Computed values

According to r2SCAN with HSE06 band edges, a V_N center in Mg₂GaPN₄ [Pmn2₁] (on the 4b lattice site at 0.22, 0.81, 0.09) (remark: further charges may be stable) has a number of unpaired spins in charge state +3 of 0.00, a number of unpaired spins in charge state +2 of 1, a number of unpaired spins in charge state +1 of 0.00, a number of unpaired spins in charge state 0 of 1 and a number of unpaired spins in charge state -1 of 0.00. According to r2SCAN+rVV10 with HSE06 band edges, a Li_Cd center in MgCd₂ZnSe₄ [I4̄] (Wyckoff 2c, x = 0, y = 0.5, z = 0.25) (remark: further charges may be stable) has a number of unpaired spins in charge state 0 of 1 and a number of unpaired spins in charge state -1 of 0.00. According to r2SCAN with HSE06 band edges, an O_P center in iridium diphosphide [P2₁/c] (4e site (0.34, 0.62, 0.13)) (remark: further charges may be stable) has a number of unpaired spins in charge state +1 of 0.00 and a number of unpaired spins in charge state 0 of 1. According to r2SCAN with HSE06 band edges, In on Si's site in alpha-Si3N4 [P31c] (site 6c at 0.08 0.51 0) (remark: further charges may be stable) has a number of unpaired spins in charge state +1 of 0.00, a number of unpaired spins in charge state 0 of 1 and a number of unpaired spins in charge state -1 of 0.00. According to r2SCAN+rVV10 with HSE06 band edges, a Zn_Te center in zinc telluride has a number of unpaired spins in charge state +2 of 0.00, a number of unpaired spins in charge state +1 of 1, a number of unpaired spins in charge state 0 of 0.00, a number of unpaired spins in charge state -1 of 1 and a number of unpaired spins in charge state -2 of 0.00. At the r2SCAN+rVV10 with HSE06 band edges level, F on O's site in Bi3B5O12 [Pnma] (site 4c at 0.34 0.25 0.15) shows a number of unpaired spins in charge state +1 of 0.00, a number of unpaired spins in charge state 0 of 1 and a number of unpaired spins in charge state -1 of 0.00. At the r2SCAN+rVV10 with HSE06 band edges level, a V_H center in C₄H₅AgN₂ [P2₁/c] (4e site (0.16, 0.48, 0.11)) shows a number of unpaired spins in charge state +1 of 0.00, a number of unpaired spins in charge state 0 of 1 and a number of unpaired spins in charge state -1 of 0.00. At the r2SCAN with HSE06 band edges level, a Baᵢ center in BaNiO₂ [Cmcm] (remark: further charges may be stable) shows a number of unpaired spins in charge state +2 of 0.00 and a number of unpaired spins in charge state +1 of 1. At the r2SCAN with HSE06 band edges level, a Li_Mg center in Ba₂MgB₆O₁₂ [R3̄] (remark: further charges may be stable) shows a number of unpaired spins in charge state 0 of 1 and a number of unpaired spins in charge state -1 of 0.00. At the r2SCAN with HSE06 band edges level, interstitial O in Ag6SiO4(SeO4) [I41/amd] shows a number of unpaired spins in charge state -1 of 1. At the r2SCAN with HSE06 band edges level, C on O's site in Mg3WO6 [R-3] (site 18f at 0.02 0.19 0.89) (remark: further charges may be stable) shows a number of unpaired spins in charge state +4 of 0.00, a number of unpaired spins in charge state +1 of 1 and a number of unpaired spins in charge state -2 of 0.00. At the r2SCAN with HSE06 band edges level, a Hᵢ center in LiInMo₃O₈ [P3m1] shows a number of unpaired spins in charge state +1 of 0.00 and a number of unpaired spins in charge state 0 of 1. According to r2SCAN with HSE06 band edges, a V_N center in Ca₃B₂N₄ [Pnnm] (Wyckoff position 8h (0.23, 0.41, 0.16)) (remark: further charges may be stable) has a number of unpaired spins in charge state +1 of 0.00 and a number of unpaired spins in charge state 0 of 1. According to r2SCAN with HSE06 band edges, a V_Sc center in yttrium orthoscandate [Pnma] (remark: further charges may be stable) has a number of unpaired spins in charge state +1 of 0.00, a number of unpaired spins in charge state -2 of 1 and a number of unpaired spins in charge state -3 of 0.00. According to r2SCAN with HSE06 band edges, a Mo_Mg center in layered hexagonal MgMoN₂ (remark: further charges may be stable) has a number of unpaired spins in charge state +1 of 3. At the r2SCAN with HSE06 band edges level, a Li_Ca center in Ca₂MgO₃ [P3̄m1] (remark: further charges may be stable) shows a number of unpaired spins in charge state 0 of 1 and a number of unpaired spins in charge state -1 of 0.00. According to r2SCAN+rVV10 with HSE06 band edges, S vacancy in PdGeS3 [C2/m] (site 4i at 0.42 0 0.71) has a number of unpaired spins in charge state 0 of 0.00, a number of unpaired spins in charge state -1 of 1 and a number of unpaired spins in charge state -2 of 0.00. At the r2SCAN+rVV10 with HSE06 band edges level, a P_N center in C₆H₄Ag₂N₈ [Pna2₁] (site 4a: 0.15 0.28 0.47) shows a number of unpaired spins in charge state +1 of 1 and a number of unpaired spins in charge state 0 of 0.00. At the r2SCAN with HSE06 band edges level, a N_O center in cuspidine (Ca₄Si₂O₇F₂) (4e site (0.44, 0.23, 0.62)) (remark: further charges may be stable) shows a number of unpaired spins in charge state 0 of 1 and a number of unpaired spins in charge state -1 of 0.00. According to r2SCAN with HSE06 band edges, a V_O center in Y₃ScO₆ [R3̄] (at (0.03, 0.21, 0.4), Wyckoff 18f) (remark: further charges may be stable) has a number of unpaired spins in charge state +2 of 0.00, a number of unpaired spins in charge state +1 of 1, a number of unpaired spins in charge state 0 of 0.00 and a number of unpaired spins in charge state -1 of 1. At the r2SCAN with HSE06 band edges level, a Li_Mg center in MgGeTeO₆ [P3̄1c] (remark: further charges may be stable) shows a number of unpaired spins in charge state 0 of 1 and a number of unpaired spins in charge state -1 of 0.00. According to r2SCAN+rVV10 with HSE06 band edges, Zr on La's site in TlLaGeSe4 [Pbca] has a number of unpaired spins in charge state +1 of 0.00, a number of unpaired spins in charge state 0 of 1 and a number of unpaired spins in charge state -1 of 0.00. According to r2SCAN+rVV10 with HSE06 band edges, N on Te's site in Na14Mg2Te9 [P-3] (site 6g at 0.05 0.69 0.66) has a number of unpaired spins in charge state +2 of 1, a number of unpaired spins in charge state +1 of 2, a number of unpaired spins in charge state 0 of 1 and a number of unpaired spins in charge state -1 of 0.00. According to r2SCAN with HSE06 band edges, a Be_B center in PdB₂O₄ [I4̄2d] (8d site (1.0, 0.25, 0.12)) (remark: further charges may be stable) has a number of unpaired spins in charge state 0 of 1 and a number of unpaired spins in charge state -1 of 0.00. According to r2SCAN with HSE06 band edges, interstitial B in RbNa2BO3 [Pmmn] (remark: further charges may be stable) has a number of unpaired spins in charge state +3 of 0.00, a number of unpaired spins in charge state 0 of 1 and a number of unpaired spins in charge state -1 of 0.00. According to r2SCAN with HSE06 band edges, a V_Hf center in Er₂HfS₅ [Pnma] (remark: further charges may be stable) has a number of unpaired spins in charge state +2 of 0.00, a number of unpaired spins in charge state +1 of 1, a number of unpaired spins in charge state 0 of 0.00, a number of unpaired spins in charge state -2 of 0.00 and a number of unpaired spins in charge state -4 of 0.00. At the r2SCAN with HSE06 band edges level, Mg on Y's site in YCoO3 [Pnma] (remark: further charges may be stable) shows a number of unpaired spins in charge state 0 of 1 and a number of unpaired spins in charge state -1 of 0.00. At the r2SCAN with HSE06 band edges level, a Li_Ca center in CaAu₂O₄ [I4₁/a] (remark: further charges may be stable) shows a number of unpaired spins in charge state 0 of 1 and a number of unpaired spins in charge state -1 of 0.00. According to r2SCAN with HSE06 band edges, a V_Ti center in cubic Zn₂Ti₃O₈ has a number of unpaired spins in charge state +4 of 2, a number of unpaired spins in charge state +3 of 1, a number of unpaired spins in charge state +1 of 1, a number of unpaired spins in charge state 0 of 0.00, a number of unpaired spins in charge state -1 of 1 and a number of unpaired spins in charge state -4 of 0.00. At the r2SCAN with HSE06 band edges level, a V_B center in λ-praseodymium orthoborate shows a number of unpaired spins in charge state +2 of 1, a number of unpaired spins in charge state +1 of 0.00, a number of unpaired spins in charge state -1 of 0.00, a number of unpaired spins in charge state -2 of 1 and a number of unpaired spins in charge state -3 of 0.00. At the r2SCAN+rVV10 with HSE06 band edges level, Nb on Ti's site in CuTiPSe5 [P-1] (site 2i at 0.23 0.5 0.5) shows a number of unpaired spins in charge state 0 of 1. According to r2SCAN with HSE06 band edges, a Ga_Ti center in Ti(SeO₃)₂ [P2₁/c] has a number of unpaired spins in charge state +1 of 0.00, a number of unpaired spins in charge state 0 of 1 and a number of unpaired spins in charge state -1 of 0.00.